Crystal  Space group  Case  Functional  Remark  Result
LaIr3B2  P6/mmm  (10-11) surface, ending in half a plane of Ir over B  r2SCAN  -  Ir surface-atom displacement along the outward normal, referenced to the slab center -0.47 Å
Mg2Ge0.886Si0.114  Fm-3m, cubic  random-alloy phase  r2SCAN  -  formation energy from the elements -0.34 eV atom⁻¹
LaAlGe  I41md  -  HSE06 + SOC  -  Seebeck coefficient α at 300 K without doping -9 μV K⁻¹; Seebeck coefficient α at 600 K without doping 4 μV K⁻¹; Seebeck coefficient α at 900 K without doping 6 μV K⁻¹
La3YS4  C2/m, monoclinic  S hopping between interstitial positions, path: the easiest  r2SCAN on a learned potential's paths  -  diffusion energy barrier 0.88 eV
YB2C2  P4/mbm, tetragonal  -  r2SCAN  -  ωp (E ∥ a) 5.2 eV; c-axis plasma frequency 5.2 eV
K3Li2CuF8  P-3m1  -  r2SCAN  -  basal-plane hole effective mass 14 m_0
NiCuN  P4/nmm, tetragonal  under an applied pressure of 12 GPa  HSE06  doubtful: it relaxed to a cell whose proportions differ from the given one's by over 8%; without LO-TO splitting  ω_max(Γ) 606 1/cm
Ba2Nb6O15(TeO3)2  C2/m  holes  r2SCAN + SOC  -  maximum power factor per unit relaxation time (PF/τ) at 300 K 11 ×10¹⁰ W/(m K² s); maximum power factor per unit relaxation time (PF/τ) at 600 K 15 ×10¹⁰ W/(m K² s); maximum power factor per unit relaxation time (PF/τ) at 900 K 16 ×10¹⁰ W/(m K² s)